UIrPt4 (F-43m) was studied in r2SCAN, where its crystallographic density D$_{x}$ equals 19.5 g/cm³.
When InAs (F-43m) is measured, the C44 is 39.6 GPa (cubic ZnS structure). InAs (indium arsenide) was studied in optB88-vdW, where its elastic tensor component C$_{33}$ equals 70.9 GPa, its elastic tensor component C$_{44}$ equals 33.1 GPa and its elastic tensor component C$_{66}$ equals 33.1 GPa.